DFT results

HSE06 with spin–orbit coupling predicts that holes in monoclinic Ge5SeS4 (C2/m, #12) has a maximum S²σ/τ at 300 K for abs(S) ≥ 100 μV/K of 3.6 ×10¹⁰ W/(m K² s), a maximum S²σ/τ at 600 K for abs(S) ≥ 100 μV/K of 12 ×10¹⁰ W/(m K² s) and a maximum S²σ/τ at 900 K for abs(S) ≥ 100 μV/K of 34 ×10¹⁰ W/(m K² s). r2SCAN with spin–orbit coupling predicts that holes in orthorhombic SrLa3MgAlO8 (Amm2, #38) has a max. power factor/τ (T = 300 K) of 20 ×10¹⁰ W/(m K² s), a max. power factor/τ (T = 600 K) of 38 ×10¹⁰ W/(m K² s) and a max. power factor/τ (T = 900 K) of 50 ×10¹⁰ W/(m K² s). r2SCAN with spin–orbit coupling predicts that holes in triclinic ZnAl2TeSe3 (P1, #1) has a max. power factor/τ (T = 300 K) of 17 ×10¹⁰ W/(m K² s), a max. power factor/τ (T = 600 K) of 35 ×10¹⁰ W/(m K² s) and a max. power factor/τ (T = 900 K) of 46 ×10¹⁰ W/(m K² s). HSE06 with spin–orbit coupling gives holes in monoclinic C4H5AgN2 (P2_1/c, #14) a max. power factor/τ (T = 300 K) of 11 ×10¹⁰ W/(m K² s), a max. power factor/τ (T = 600 K) of 15 ×10¹⁰ W/(m K² s) and a max. power factor/τ (T = 900 K) of 15 ×10¹⁰ W/(m K² s). r2SCAN with spin–orbit coupling gives electrons in monoclinic BaSrHfZrO6 (P2_1, #4) a max. power factor/τ (T = 300 K) of 11 ×10¹⁰ W/(m K² s), a max. power factor/τ (T = 600 K) of 37 ×10¹⁰ W/(m K² s) and a max. power factor/τ (T = 900 K) of 70 ×10¹⁰ W/(m K² s). r2SCAN with spin–orbit coupling predicts that electrons in tetragonal RbAl(NH2)4 (P4/n, #85) has a max. power factor/τ (T = 300 K) of 2.7 ×10¹⁰ W/(m K² s), a max. power factor/τ (T = 600 K) of 7.5 ×10¹⁰ W/(m K² s) and a max. power factor/τ (T = 900 K) of 14 ×10¹⁰ W/(m K² s). HSE06 with spin–orbit coupling gives holes in monoclinic CuGaTeSe (Cc, #9) a max. power factor/τ (T = 300 K) of 5.9 ×10¹⁰ W/(m K² s), a max. power factor/τ (T = 600 K) of 23 ×10¹⁰ W/(m K² s) and a max. power factor/τ (T = 900 K) of 45 ×10¹⁰ W/(m K² s). HSE06 with spin–orbit coupling predicts that electrons in Na3MoO3N (Pmn21) has a max. power factor/τ (T = 300 K) of 8.7 ×10¹⁰ W/(m K² s), a max. power factor/τ (T = 600 K) of 18 ×10¹⁰ W/(m K² s) and a max. power factor/τ (T = 900 K) of 21 ×10¹⁰ W/(m K² s). HSE06 with spin–orbit coupling gives holes in rhombohedral Al2(CN2)3 (R-3c, #167) a max. power factor/τ (T = 300 K) of 25 ×10¹⁰ W/(m K² s), a max. power factor/τ (T = 600 K) of 54 ×10¹⁰ W/(m K² s) and a max. power factor/τ (T = 900 K) of 70 ×10¹⁰ W/(m K² s). HSE06 with spin–orbit coupling gives holes in hexagonal zirconium disulfide (P6_3mc, #186) a max. power factor/τ (T = 300 K) of 12 ×10¹⁰ W/(m K² s) and a max. power factor/τ (T = 900 K) of 56 ×10¹⁰ W/(m K² s). r2SCAN with spin–orbit coupling gives electrons in monoclinic bismuth(III) selenide (P2_1/m, #11) (remark: The undoped crystal's own electrons and holes change the coefficient by 10 μV/K or more up to 10¹⁸ per cm³ at 600 K and up to 10¹⁹ at 900 K, and the second set's often at heavier doping and lower temperature too. Those values hang on the gap, and on giving electrons and holes the same relaxation time. r2SCAN usually makes a gap too narrow. HSE06 gives these bands a gap of 0.62 eV) a max. power factor/τ (T = 300 K) of 7.4 ×10¹⁰ W/(m K² s), a max. power factor/τ (T = 600 K) of 15 ×10¹⁰ W/(m K² s) and a max. power factor/τ (T = 900 K) of 20 ×10¹⁰ W/(m K² s). HSE06 with spin–orbit coupling gives electrons in orthorhombic sodium tetrachlorogallate (P2_12_12_1, #19) a max. power factor/τ (T = 300 K) of 2.9 ×10¹⁰ W/(m K² s), a max. power factor/τ (T = 600 K) of 7.6 ×10¹⁰ W/(m K² s) and a max. power factor/τ (T = 900 K) of 13 ×10¹⁰ W/(m K² s). HSE06 with spin–orbit coupling gives electrons in triclinic TlC3H2S (P-1, #2) a maximum S²σ/τ at 300 K for abs(S) ≥ 100 μV/K of 9.9 ×10¹⁰ W/(m K² s). HSE06 with spin–orbit coupling predicts that holes in CuBS2 (I-42d) has a maximum S²σ/τ at 300 K for abs(S) ≥ 100 μV/K of 16 ×10¹⁰ W/(m K² s). HSE06 with spin–orbit coupling gives holes in rhombohedral Sr4PtO6 (R-3c, #167) (remark: The holes are so heavy that they may hop rather than move in bands, which the calculation assumes) a max. power factor/τ (T = 300 K) of 6.4 ×10¹⁰ W/(m K² s), a max. power factor/τ (T = 600 K) of 5.8 ×10¹⁰ W/(m K² s) and a max. power factor/τ (T = 900 K) of 5.5 ×10¹⁰ W/(m K² s). HSE06 gives electrons in rhombohedral ErHCl (R-3m, #166) a max. power factor/τ (T = 300 K) of 3.4 ×10¹⁰ W/(m K² s), a max. power factor/τ (T = 600 K) of 9.9 ×10¹⁰ W/(m K² s) and a max. power factor/τ (T = 900 K) of 16 ×10¹⁰ W/(m K² s). HSE06 with spin–orbit coupling gives electrons in rhombohedral HgIn4As4Se (R3m, #160) a max. power factor/τ (T = 300 K) of 0.56 ×10¹⁰ W/(m K² s), a max. power factor/τ (T = 600 K) of 1.6 ×10¹⁰ W/(m K² s) and a max. power factor/τ (T = 900 K) of 3.3 ×10¹⁰ W/(m K² s). HSE06 with spin–orbit coupling gives electrons in SrBAsO5 (P3121) a max. power factor/τ (T = 300 K) of 2.9 ×10¹⁰ W/(m K² s), a max. power factor/τ (T = 600 K) of 8.0 ×10¹⁰ W/(m K² s) and a max. power factor/τ (T = 900 K) of 14 ×10¹⁰ W/(m K² s). HSE06 with spin–orbit coupling predicts that electrons in monoclinic Zn2Ti3O8 (C2/m, #12) has a max. power factor/τ (T = 300 K) of 6.2 ×10¹⁰ W/(m K² s), a max. power factor/τ (T = 600 K) of 17 ×10¹⁰ W/(m K² s) and a max. power factor/τ (T = 900 K) of 30 ×10¹⁰ W/(m K² s). HSE06 with spin–orbit coupling gives electrons in orthorhombic Rb2Be2Si2O7 (Pnn2, #34) a max. power factor/τ (T = 600 K) of 8.1 ×10¹⁰ W/(m K² s) and a max. power factor/τ (T = 900 K) of 15 ×10¹⁰ W/(m K² s). r2SCAN with spin–orbit coupling predicts that electrons in chalcopyrite magnesium silicon phosphide (I-42d, #122) has a maximum S²σ/τ at 300 K for abs(S) ≥ 100 μV/K of 2.5 ×10¹⁰ W/(m K² s), a maximum S²σ/τ at 600 K for abs(S) ≥ 100 μV/K of 8.2 ×10¹⁰ W/(m K² s) and a maximum S²σ/τ at 900 K for abs(S) ≥ 100 μV/K of 39 ×10¹⁰ W/(m K² s). HSE06 with spin–orbit coupling gives electrons in monoclinic Na4MgSi2Se6 (C2, #5) a max. power factor/τ (T = 300 K) of 17 ×10¹⁰ W/(m K² s), a max. power factor/τ (T = 600 K) of 35 ×10¹⁰ W/(m K² s) and a max. power factor/τ (T = 900 K) of 45 ×10¹⁰ W/(m K² s). r2SCAN with spin–orbit coupling gives electrons in monoclinic barium magnesium pyrophosphate (P2_1/c, #14) a max. power factor/τ (T = 300 K) of 3.0 ×10¹⁰ W/(m K² s), a max. power factor/τ (T = 600 K) of 8.5 ×10¹⁰ W/(m K² s) and a max. power factor/τ (T = 900 K) of 15 ×10¹⁰ W/(m K² s). HSE06 gives electrons in hexagonal NdAgPb (P6_3mc, #186) a max. power factor/τ (T = 300 K) of 2.4 ×10¹⁰ W/(m K² s), a max. power factor/τ (T = 600 K) of 8.3 ×10¹⁰ W/(m K² s) and a max. power factor/τ (T = 900 K) of 14 ×10¹⁰ W/(m K² s).